LiScZrS4 (Imma); r2SCAN; per-atom electron population of the occupied Sc(3d) states: 1.6; per-atom electron population of the occupied Zr(4d) states: 2.5; per-atom electron population of the occupied S(3p) states: 4.8; sulfur 3p band centre (filled states only, valence band top at zero): -2.00 eV
CdZn3Au2Ga2S8 (P1); r2SCAN; ρ_calc: 5.37 g cm⁻³; decomposition energy (negative if stable): 67 meV/atom; cohesive energy: 3.29 eV per atom
SrB2PtO6 (R-3), In on the B site (In_B), 1 of 8 replaced; HSE06; calculated largest energy gap near the Fermi level: 3.736 eV; calculated energy of the lowest unoccupied state relative to the highest occupied state: 3.736 eV
Ca2PdCu2 (Immm); r2SCAN; single-crystal elastic constant C11: 121 GPa; single-crystal elastic constant C12: 70.1 GPa; single-crystal elastic constant C13: 30.9 GPa; single-crystal elastic constant C22: 110 GPa; single-crystal elastic constant C23: 37.0 GPa; single-crystal elastic constant C33: 87.9 GPa
Gd7O12 (R-3), 155Gd Mössbauer spectrum; r2SCAN; average isomer shift relative to the SmPd3 source: 0.40 mm/s
Ag2In8Ga (C2/m); r2SCAN; average QTAIM atomic volume of Ag: 21.2 Å^3; average QTAIM atomic volume of In: 25.7 Å^3; average QTAIM atomic volume of Ga: 21.2 Å^3
Mg2ZrZn (Pmma); r2SCAN; average Bader charge of Mg: 0.96 e; average Bader charge of Zr: 0.16 e; average Bader charge of Zn: -2.08 e
Y3Cu4Ge4 (Immm); MS-PBEl (remark: doubtful: the average over energy may be far from the value at the Fermi level itself, and can even change the other way); electronic density of states near the Fermi level (within about 0.4 eV): 0.232 states/eV per atom
TiAuB (P-3m1); r2SCAN; E_form: -0.7 eV per atom
Mg2TlSn2As5 (C2); r2SCAN; incompressibility: 51 GPa
PtSnS4 (P2/m); r²SCAN + SOC (remark: The undoped crystal's own electrons and holes change the coefficient by 10 μV/K or more up to 10¹⁸ per cm³ at 900 K, and the second set's often at heavier doping and lower temperature too. Those values hang on the gap, and on giving electrons and holes the same relaxation time. r2SCAN usually makes a gap too narrow. HSE06 gives these bands a gap of 1.82 eV); undoped thermopower S at 600 K with relaxation time inversely proportional to the DOS: -221 μV/K; undoped thermopower S at 900 K with relaxation time inversely proportional to the DOS: -94 μV/K
BaSr3S4 (P4/mmm); r²SCAN + SOC; spin splitting of the valence band: 0.00 meV; linear-in-k valence-band spin-splitting parameter: 0.00 eV Å; spin-orbit-induced spin splitting in the conduction band: 0.00 meV; conduction-band spin-splitting constant α: 0.00 eV Å
Zr2Nb3W (R-3m); r2SCAN; first-neighbor distance r(Nb–W): 2.74 angstrom; first-neighbor distance r(Zr–Nb): 3.19 angstrom
2H-WSe2, vanadium on the W site; r²SCAN+rVV10 with HSE06 band edges; trap level E_t − E_v (0/-): 0.30 eV; trap depth E_c − E_t (0/-): 1.20 eV
C14H12O5S (P-1); r²SCAN+rVV10; rigidity modulus: 4.0 GPa; elastic modulus (E): 10.7 GPa; Poisson's ratio (μ): 0.34; ρ_calc: 1.54 g cm⁻³; inverse volume compressibility: 10.7 GPa; universal anisotropy factor A_U: 4.9
Sr2GaNbO6 (Fm-3m); r2SCAN; rigidity modulus: 102 GPa; elastic modulus (E): 257 GPa; Poisson's ratio (μ): 0.26; ρ_calc: 5.86 g cm⁻³; inverse volume compressibility: 180 GPa; universal anisotropy factor A_U: 0.04
GeBiTe3 (R-3), +4.5% uniaxial strain along [1-100]; LDA; lowest zone-centre optic mode frequency (negative when imaginary): 33.56 1/cm
Hf6PtSb2 (P-62m); r2SCAN; E_form: -0.7 eV per atom
MgPt5P (P4/mmm); r2SCAN; ω_p: 4.5 eV; v_F,rms: 0.53 ×10⁶ m/s; Allen–Dynes logarithmically averaged phonon energy: 13 meV; root-mean-square phonon energy ħω_2 weighted by electron–phonon coupling: 18 meV; λ⟨(ħω)²⟩: 79 meV²; median phonon energy weighted by α²F(ω)/ω: 12 meV
MgVP2O7 (P21/c); HSE06; calculated E_g^dir: 4.11 eV
CsCdPdBr6 (C2); HSE06; calculated E_g^dir: 1.60 eV
Pd3Ga2Al8 (Cmmm); r2SCAN; CIELAB lightness: 84; a* (CIELAB colour): -2; CIE 1976 b* coordinate: -1; C* (CIELAB color): 2
Ba3GeAs4 (Pnma); r²SCAN+rVV10; electric field gradient V_zz at Ge: -5.96 ×10²¹ V/m²; (V_xx − V_yy)/V_zz at the Ge site: 0.86; unsigned quadrupole coupling constant (QCC) of Ge: 28.2 MHz; frequency of the uppermost Ge NQR line: 4.41 MHz
CdO (P63/mmc); HSE06; E_form: -1.0 eV per atom [experiment: CdO (NaCl structure, Fm-3m): formation enthalpy -61 kcal/mol, or -1.32 eV/atom]